First-principles data

We ran revPBE+D3 on B1 barium oxide and found that its conventional cell volume is 170.2 Å³ and its number of formula units Z is 4.
We ran PBE on Mn2NiPd in P4/mmm and found that its unit cell volume (4 atoms) is 52.80 Å³ and its volume per atom is 13.20 Å³.
We ran r2SCAN on Ba2AgTaO6 in Fm-3m and found that its volume of the unit cell (40 atoms) is 569.2 Å³.
We ran r2SCAN on Ba2Ag2CuMgF14 in C2/c and found that its conventional cell volume is 1082 Å³, its number of formula units Z is 4 and its volume per atom is 13.53 Å³.
We ran r2SCAN on NaCa2AsO in P4/mmm and found that its conventional cell volume is 97.20 Å³ and its number of atoms in the cell is 5.
We ran r2SCAN+rVV10 on La2SnPbO2 in P4mm and found that its conventional cell volume is 141.0 Å³, its number of formula units Z is 1 and its volume per atom is 23.50 Å³.
We ran r2SCAN on Ag5Fe3Al2Se10 in Pm and found that its volume of the unit cell is 485.4 Å³ and its number of atoms in the cell is 20.
When CaCu3AuAl8 in C2/m is calculated with MACE-MPA-0 (machine-learned potential), the volume of the unit cell is 418.5 Å³ and the number of formula units Z is 2.
When WReSe4 in Pmmn is calculated with rVV10, the cell volume V is 255.2 Å³ and the number of formula units Z is 2.
We ran r2SCAN on Ca2CuGa7 in P4mm and found that its volume of the conventional unit cell (10 atoms) is 189.0 Å³.
When NaTl2PuCl6 in P21/c is calculated with r2SCAN+U, the unit cell volume (20 atoms) is 596.4 Å³ and the volume per atom is 29.82 Å³.
When B10O9N4 in Amm2 is calculated with r2SCAN, the unit cell volume (138 atoms) is 1638 Å³ and the volume per atom is 11.87 Å³.